{"compound": "Ni4CaO8", "space_group": "R-3m", "method": "LDA", "remark": "other calculations of this phase find no net moment", "magnetic moment [μB per formula unit]": 1.76}
{"compound": "NiKCs2F6", "space_group": "Fm-3m", "method": "AM05+SOC", "magnetic moment [μB per formula unit]": 1.01}
{"compound": "Ni7Co2Fe2Cu", "space_group": "P-4m2", "method": "r2SCAN", "remark": "another spin order may be lower", "magnetic moment [μB per formula unit]": 14.32}
{"compound": "TlSbF6", "space_group": "R-3", "method": "r2SCAN+rVV10", "magnetic moment [μB per formula unit]": 0.00}
{"compound": "CuNaSiS3", "space_group": "Cc", "method": "r2SCAN", "magnetic moment [μB per formula unit]": 0.00}
{"compound": "Sn7CrZn8Ag16Te8S24", "space_group": "Cm", "method": "r2SCAN+rVV10", "magnetic moment [μB per formula unit]": 0.00}
{"compound": "GaBe2CuSe4", "space_group": "I-4", "method": "r2SCAN+rVV10", "magnetic moment [μB per formula unit]": 0.00}
{"compound": "BaZn2O3", "space_group": "Immm", "method": "vdW-DF3-opt2", "magnetic moment [μB per formula unit]": 0.00}
{"compound": "Zn2Co3Nb2", "space_group": "R-3m", "method": "PBEsol", "remark": "another spin order may be lower", "magnetic moment [μB per formula unit]": 0.76}
{"compound": "ZnZr2O", "space_group": "P63/mmc", "method": "r2SCAN", "magnetic moment [μB per formula unit]": 0.00}
{"compound": "VO2", "space_group": "P21/c", "method": "r2SCAN+rVV10", "magnetic moment [μB per formula unit]": 1.00}
{"compound": "CrCu4", "space_group": "I4/m", "method": "r2SCAN", "remark": "another spin order may be lower", "magnetic moment [μB per formula unit]": 3.57}
{"compound": "La3Li2Rb4H11", "space_group": "I4mm", "method": "PBE", "magnetic moment [μB per formula unit]": 0.00}
{"compound": "LiC", "space_group": "Cmcm", "method": "r2SCAN", "magnetic moment [μB per formula unit]": 0.00}
{"compound": "MoSrSiN4", "space_group": "I-4", "method": "PBE", "magnetic moment [μB per formula unit]": 0.00}
{"compound": "Mn2S3O12", "space_group": "P21/c", "method": "r2SCAN+U", "magnetic moment [μB per formula unit]": 8.00}
{"compound": "Tb2TiN2S2", "space_group": "I4/mmm", "method": "r2SCAN", "remark": "4f moments left out", "magnetic moment [μB per formula unit]": 0.00}
{"compound": "Pt8V", "space_group": "I4/mmm", "method": "r2SCAN", "remark": "the magnetic order is undecided", "magnetic moment [μB per formula unit]": 0.15}
{"compound": "MnInSn", "space_group": "P4/mbm", "method": "PBEsol", "remark": "another spin order may be lower", "magnetic moment [μB per formula unit]": 2.19}
{"compound": "AlRh", "space_group": "Pnma", "method": "r2SCAN", "magnetic moment [μB per formula unit]": 0.00}
{"compound": "monoclinic WO2", "method": "optB88-vdW", "magnetic moment [μB per formula unit]": 0.00}
{"compound": "L12 Pt3V", "method": "HSE06", "remark": "doubtful", "magnetic moment [μB per formula unit]": 1.30}
{"compound": "CdBeCa3As2S2", "space_group": "R-3m", "method": "r2SCAN+rVV10", "magnetic moment [μB per formula unit]": 0.00}
{"compound": "perovskite MnGdO3", "method": "AM05", "magnetic moment [μB per formula unit]": 3.0}